Simulation summary

With r²SCAN, we obtain for CaVO3F [Pnma] an atomic volume of 12 Å³ per atom. With CAM-B3LYP, we obtain for α-FeP4 [P21/c] (on the r2SCAN structure) a calculated electronic band gap of 4.8 eV. When it is measured, the band gap is 0.32 eV (monoclinic, 300 K, thermal gap, twice the resistivity activation energy, resistivity vs temperature). With SOGGA, we obtain for Sc$_{5}$SnTe$_{5}$(100) [C2/m] (d$_{slab}$ = 18.4 Å) a density of states within about 0.2 eV of the Fermi energy of 0.392 states/eV per atom. Calculations on AsPd$_{5}$Tl(113) [P4/mmm] with r²SCAN yield a surface energy γ of 1.3 J/m2. Calculations on the (11-20) surface of Be3N2 [P63/mmc] with r²SCAN yield a surface energy γ of 1.8 J/m2. Calculations on Mo on V's site in Sr2VN3 [C2/c] (in the growth that favours it most) with r2SCAN with HSE06 band edges (remark: further charges may be stable) yield a formation energy (charge +1, Fermi level at VBM) of -1.91 eV. With r2SCAN+rVV10 shifted to the HSE06 gap, we obtain for Cs2NaScP2 [Ibam] a zero-frequency electronic refractive index of 2.41, an optical dielectric constant of 5.82, an index of refraction n for 589 nm light of 2.75, a birefringence in the long-wavelength limit of 0.170, a double refraction for 589 nm light of 0.399 and an energy at which direct absorption first reaches 1 per micrometre of 2.34 eV. Calculations on the Mg$_\text{Al}$–V$_\text{Al}$ complex in 2H-aluminium nitride with HSE06 (remark: Mg_Al–v_Al(+2) can rearrange into a lower defect; the host may rearrange around Mg_Al–v_Al(+2); Mg_Al–v_Al can rearrange into a lower defect) yield a net spin moment at charge +2 of 2 Bohr magnetons. With r²SCAN, we obtain for BLa$_{3}$O$_{9}$Te [P6$_{3}$] an rms thermal displacement of La atoms parallel to c at 298 K of 0.069 Å, a u$_{rms}$,⊥c(La, 298 K) of 0.072 Å, an rms thermal displacement of B atoms parallel to c at 298 K of 0.077 Å, a u$_{rms}$,⊥c(B, 298 K) of 0.076 Å, an rms thermal displacement of Te atoms parallel to c at 298 K of 0.061 Å and a u$_{rms}$,⊥c(Te, 298 K) of 0.063 Å. Calculations on Mg3Ni2AuIn3 [P-62m] with r²SCAN yield an average Bader charge of Mg of 1.57 e, an average Bader charge of Ni of -0.88 e, an average Bader charge of Au of -2.11 e and an average Bader charge of In of -0.28 e. With r2SCAN+rVV10, we obtain for As$_{2}$Cl$_{9}$Cs$_{3}$ [P$\bar{3}$m1] an atomic volume of 29 Å³ per atom. Calculations on Pd$_{3}$V [P6$_{3}$/mmc] with PBEsol yield a lowest optical phonon frequency at Γ (imaginary shown as negative) of 68.67 cm^-1. With HSE06, we obtain for C15H10CsNO5 [P21] a calculated smallest valence-to-conduction band separation at the same k-point of 3.18 eV and a calculated band gap with SOC of 3.11 eV. With r²SCAN, we obtain for NH4AgBr3 [P-4m2] a real permittivity ε′ at 633 nm of -0.52 and an imaginary part of the dielectric function at 633 nm of 1.6. With r2SCAN+rVV10, we obtain for MnS$_{4}$Se$_{2}$W$_{2}$(100) [Pc] (outermost layer Se, subsurface Mn, from the bulk band edges) a valence band maximum below the vacuum level of 4.8 eV. With r2SCAN+rVV10, we obtain for MnCr2Co3 [C2/m] an atomic volume of 10 Å³ per atom. Calculations on CoZn$_{5}$Zr [P4/mmm] with MACE-MPA-0 (machine-learned potential) yield a bulk elastic modulus of 96 GPa. Calculations on the (001) surface of Ag2Ga2SeS3 [C2] with band alignment in G0W0 (on r2SCAN's bands) (remark: from the mean of two faces 0.4 eV apart) yield a surface ionisation potential of the most stable crystal face from one-shot GW of 6.67 eV and a depth of the G0W0 quasiparticle conduction band edge below the vacuum level of 4.53 eV. With r²SCAN, we obtain for AgCaP [Pnma] an optical dielectric constant of 11.4, an ionic contribution to the dielectric constant of 7.93, an optical refractive index of 3.38, a refractive index anisotropy (Δn) of 0.229, a R (below E$_{g}$) of 0.296 and an optical polarizability of 11.1 Å³ per formula unit. With PBEsol, we obtain for the point defect Zn$_\text{Al}$ (site 2 of 3) in Al$_{3}$Ga$_{3}$N$_{7}$Sc [Cm] (on 1 of 9 sublattice sites) a total spin moment per cell of 0.935 Bohr magnetons and a highest spin magnetic moment among all atomic sites of 0.151 Bohr magnetons. With r²SCAN, we obtain for Ca3Cu7Ga2 [R-3m] a real permittivity ε′ at 633 nm of -12 and an imaginary part of the dielectric function at 633 nm of 12. Calculations on the point defect In$_\text{Hf}$ in HfO$_{4}$Sn [I$\bar{4}$m2] (on 1 of 5 sublattice sites) with PBEsol yield a total spin moment per cell of 1 Bohr magnetons and a highest spin magnetic moment among all atomic sites of 0.121 Bohr magnetons. With r²SCAN, we obtain for Al$_{3}$HfIr$_{2}$PdZr$_{2}$ [Amm2] a volume-normalized absorption cross section of a small nanosphere in water (400–700 nm) of 13 μm²/μm³ and a volume-normalized absorption cross section of a small nanosphere in water (700–1350 nm) of 4.5 μm²/μm³. With r²SCAN, we obtain for BaLa2Pt9 [R-3m] a color coordinate L* of 80, an a* coordinate in CIELAB color space of 0.00, a b* of 4 and a CIELAB chroma C* of 4. With evGW0@r2SCAN, we obtain for In4Ga2P3As3 [P3m1] (at 3 GPa) a calculated electronic band gap of 1.1 eV. With r2SCAN with HSE06 band edges, we obtain for C on P's site in ZnSiAsP [I212121] (in the growth that favours it most) a formation energy with the Fermi level at midgap of 1.68 eV. Calculations on Mn$_{2}$O$_{5}$Sr$_{2}$ [Ima2] with r2SCAN+U yield a valence band effective density of states N$_{v}$ at 300 K of 6.3e+19 per cm³, a spacing between the uppermost valence band and the next one of like spin of 0.05 eV and an absolute energy difference between the majority- and minority-spin VBMs of 0.72 eV. With WC, we obtain for AlCrMn [I4mm] a density of states within about 0.2 eV of the Fermi energy of 0.512 states/eV per atom and an average Fermi velocity of 3.246 10⁵ m/s. With r2SCAN+rVV10, we obtain for Ag$_{2}$CdSiTe$_{4}$(001) [I$\bar{4}$2m] (outermost layer half a plane of Ag, subsurface 2 Te) a displacement of surface silver atoms away from the middle of the slab of -1.32 Å. Calculations on Al$_{2}$InZr$_{2}$ [P4/mbm] with r²SCAN yield an average interband ε₂ between 800 and 2500 nm of 30. Calculations on electrons in NiPt2Se6 [C2/m] with r2SCAN + SOC (remark: The undoped crystal's own electrons and holes change the coefficient by 10 μV/K or more up to 10²⁰ per cm³ at 300 K, up to 10²¹ at 600 K and up to 10²¹ at 900 K, and the second set's often at heavier doping and lower temperature too. Those values hang on the overlap, and on giving electrons and holes the same relaxation time. r2SCAN can close a real gap. HSE06 gives these bands a gap of 0.11 eV) yield a peak τ-scaled power factor σS²/τ at 300 K of 21 ×10¹⁰ W/(m K² s), a peak τ-scaled power factor σS²/τ at 600 K of 39 ×10¹⁰ W/(m K² s) and a peak τ-scaled power factor σS²/τ at 900 K of 40 ×10¹⁰ W/(m K² s). With r²SCAN, we obtain for BaMg3Au [P21/m] a bulk elastic modulus of 33 GPa.